Zn2Hg2SeTe3 (Pmm2) by HSE06 => calculated band gap 0.73 eV